compound  space group  functional  result
tetragonal Mg3Cu2  P4_2/mnm, no. 136  r2SCAN  shear modulus 40 GPa; tensile modulus 100 GPa
tetragonal FePtPdNi5  P4/mmm, no. 123  LDA  cell volume per atom 11 Å3/atom